First-principles data

Within r2SCAN+rVV10, PuI2 (P6_3mc, no. 186) is found to have a single-layer total magnetization of 6 μB per formula unit, a monolayer thickness t (top to bottom atomic plane) of 3.98 Å, a monolayer strain on release from the crystal of 0.2 %, a bulk interlayer spacing of 7.38 Å and a shortest interlayer contact of 4.20 Å.